Computed values

DFT-PBEsol run on Ni5PtFe2 (Cmmm) finished: volume of the unit cell = 180.7 Å³, number of atoms in the cell = 16
DFT-PBEsol run on Mn6V3NbTa2 (Cmmm) (remark: doubtful: it relaxed to a cell whose proportions differ from the given one's by over 8%) finished: volume of the unit cell (24 atoms) = 304.3 Å³
DFT (r2SCAN) run on Sn2PtNiCe2 (Pmc21) finished: volume of the unit cell = 271.3 Å³, number of formula units Z = 2
DFT-PBEsol run on TiV2Si2C5 (P3m1) finished: volume of the unit cell = 111.9 Å³, number of formula units Z = 1
r2SCAN+rVV10 run on BP (P-6m2) finished: volume of the unit cell (Z = 2) = 65.18 Å³, volume per atom = 16.29 Å³
hybrid DFT (HSE06) run on ZnRa2SeO6 (Fm-3m) finished: volume of the unit cell = 532.4 Å³, number of atoms in the cell = 40
MACE-MPA-0 (machine-learned potential) run on dinickel boride (P-62m) finished: volume of the unit cell (Z = 3) = 80.03 Å³
r2SCAN+rVV10 run on RbYbSiS4 (P212121) finished: volume of the unit cell (28 atoms) = 699.2 Å³
PET-MAD-S 1.6 (machine-learned potential) run on rock-salt RbCl (Fm-3m) finished: volume of the unit cell = 289.2 Å³, number of atoms in the cell = 8
r2SCAN+rVV10 run on VCaF7 (Imma) finished: volume of the unit cell (Z = 4) = 583.2 Å³
r2SCAN+rVV10 run on AgCu3In4Te8 (P1) finished: volume of the unit cell (Z = 1) = 490.7 Å³
DFT-PBEsol run on chalcopyrite magnesium silicon arsenide (I-42d) finished: volume of the unit cell (16 atoms) = 374.4 Å³
DFT (r2SCAN) run on MnLiCl3 (C2/m) finished: volume of the unit cell = 419.6 Å³, number of atoms in the cell = 20
DFT (LDA) run on zinc bromide (I41/acd) finished: volume of the unit cell (Z = 32) = 2556 Å³
r2SCAN+rVV10 run on ScYSrTe4 (P2/m) finished: volume of the unit cell (Z = 1) = 239.5 Å³
vdW-DF3-opt1 run on RuMoNb2 (Fm-3m) finished: volume of the unit cell (Z = 4) = 255.7 Å³, volume per atom = 15.98 Å³
DFT-PBE run on rutile FeF2 (P42/mnm) (remark: doubtful: it relaxed to a cell whose proportions differ from the given one's by over 8%) finished: volume of the unit cell = 75.39 Å³, number of formula units Z = 2
hybrid DFT (HSE06) run on Mo3Al2Nb3 (Immm) finished: volume of the unit cell (16 atoms) = 259.1 Å³
HISS run on NbMoTi2C4 (P4mm) finished: volume of the unit cell (Z = 1) = 81.34 Å³, volume per atom = 10.17 Å³
DFT (r2SCAN) run on cubic cesium lead bromide finished: volume of the unit cell (Z = 1) = 208.3 Å³
EAM (force field) run on Ni5Fe2 (C2/m) finished: volume of the unit cell = 147.5 Å³, number of atoms in the cell = 14
DFT-PBEsol run on rhodium vanadate (I41md) finished: volume of the unit cell (Z = 4) = 240.5 Å³
SevenNet-l3i5 (machine-learned potential) run on GaRuAg (Pmmm) finished: volume of the unit cell (3 atoms) = 57.59 Å³
DFT (r2SCAN) run on OsCo3YB4 (Pc) finished: volume of the unit cell = 193.7 Å³, number of atoms in the cell = 18